DFT results

| crystal | symmetry | method | vibrational entropy S_vib at T = 50 K [J/(mol K)] | vibrational entropy S_vib at T = 100 K [J/(mol K)] | vibrational entropy S_vib at T = 200 K [J/(mol K)] | vibrational entropy S_vib at T = 298 K [J/(mol K)] | vibrational entropy S_vib at T = 600 K [J/(mol K)] | vibrational entropy S_vib at T = 1000 K [J/(mol K)] |
|---|---|---|---|---|---|---|---|---|
| BaSn | Cmcm | r2SCAN | 20.4 | 47.2 | 79.6 | 99.0 | 133.6 | 159.0 |
| RbLaW2O8 | C2/m | r2SCAN | 28 | 84 | 190 | 272 | 451 | 596 |
| BaPtTe | P63/mmc | r2SCAN+rVV10 | 29.1 | 67.5 | 114.9 | 144.0 | 195.9 | 234.0 |
| O′3-type Na3Co2SbO6 | - | r2SCAN+U | 8 | 48 | 148 | 235 | 421 | 569 |
| Bi2MgPdO6 | P21/c | r2SCAN | 20 | 62 | 149 | 222 | 376 | 499 |
| CaFeSn2O6 | P42/nmc | r2SCAN+U | 11 | 46 | 128 | 199 | 351 | 473 |
| Sr2SnIrO6 | P21/c | r2SCAN | 15 | 60 | 152 | 227 | 382 | 504 |
| LaCuO3 | Pbcm | r2SCAN | 6.5 | 26.5 | 68.5 | 104.5 | 181.0 | 242.0 |
| B2CS | I-42d | r2SCAN | 0.0 | 2.0 | 12.8 | 28.4 | 75.2 | 119.6 |
| Co2Pd2O7 | Fd-3m | r2SCAN+U | 9 | 41 | 122 | 196 | 359 | 492 |
| Sr4PtO6 | R-3c | r2SCAN | 20 | 74 | 180 | 266 | 440 | 576 |
| KNaSi2O5 | P21/c | r2SCAN | 12.6 | 46.8 | 115.2 | 171.0 | 295.2 | 400.5 |
| SrSnF6 | R-3 | r2SCAN | 38.4 | 92.0 | 179.2 | 243.2 | 370.4 | 469.6 |
| Sr5Sb3F | I4/mcm | r2SCAN+rVV10 | 65.7 | 166.5 | 301.5 | 387.0 | 540.9 | 655.2 |
| ordered SrTe0.8Se0.2 | I4/mmm | r2SCAN+rVV10 | 14.6 | 38.8 | 70.0 | 89.2 | 123.8 | 149.2 |
| Ru2CrGe | Fm-3m | r2SCAN | 4.4 | 25.6 | 72.8 | 107.6 | 174.0 | 224.4 |
| Rh2UO6 | P42/mnm | r2SCAN | 9.0 | 36.9 | 104.4 | 164.7 | 297.9 | 406.8 |
| GaCrGeO6 | P42nm | r2SCAN+U | 3.6 | 23.4 | 80.1 | 135.9 | 265.5 | 373.5 |
| SrAuScS3 | P21/m | r2SCAN | 22.8 | 66.6 | 142.8 | 196.2 | 297.0 | 372.6 |
| defect chalcopyrite CdIn2Te4 | I-4 | r2SCAN+rVV10 | 69.3 | 150.5 | 258.3 | 324.8 | 445.2 | 534.1 |
| CuMn4AlSe8 | F-43m | r2SCAN | 59 | 181 | 372 | 501 | 738 | 916 |
| L12 Pt3In | Pm-3m | r2SCAN | 25.2 | 69.6 | 130.4 | 168.8 | 237.2 | 288.0 |
| As2SeS2 | P21/c | r2SCAN+rVV10 | 26.0 | 65.5 | 128.5 | 172.5 | 255.5 | 318.5 |
| BiAlSe | P21/m | r2SCAN+rVV10 | 24.6 | 51.6 | 91.2 | 117.9 | 168.3 | 206.1 |